Calculated properties

At the r²SCAN level, Cr₃GaMg₂S₈ [R3̄m] (at 300 K) shows a κph ∥ a of 11 W/mK, a lattice thermal conductivity along the b axis of 11 W/mK and a c-axis lattice thermal conductivity of 10 W/mK. At the r²SCAN+rVV10 level, Ga₂MgSe₂S₂ [R3̄m] (at 600 K) shows a lattice thermal conductivity of 6.1 W/mK, a κ_lat without phonon-isotope scattering of 6.2 W/mK, a lattice thermal conductivity at a grain size of 100 nm of 4.2 W/mK, a lattice thermal diffusivity αL of 3.4 mm²/s, an isochoric heat capacity Cv of 1.80 MJ/(m³ K) and a heat-capacity-weighted phonon–phonon linewidth in per cent of frequency of 2.9. At the r²SCAN+U level, CrBiGeO₆ [P4₂nm] (at 600 K) shows a lattice thermal conductivity of 7.1 W/mK, a κ_lat without phonon-isotope scattering of 7.1 W/mK, a lattice thermal conductivity at a grain size of 100 nm of 4.9 W/mK, a lattice thermal diffusivity αL of 2.0 mm²/s, an isochoric heat capacity Cv of 3.47 MJ/(m³ K) and a heat-capacity-weighted phonon–phonon linewidth in per cent of frequency of 2.5. According to r²SCAN+rVV10, AgYSrTe₃ [Pnma] (at 300 K) has a lattice thermal conductivity of 1.1 W/mK, a κ_lat without phonon-isotope scattering of 1.1 W/mK, a lattice thermal conductivity at a grain size of 100 nm of 0.85 W/mK, a lattice thermal diffusivity αL of 0.85 mm²/s, an isochoric heat capacity Cv of 1.30 MJ/(m³ K) and a heat-capacity-weighted phonon–phonon linewidth in per cent of frequency of 3.6.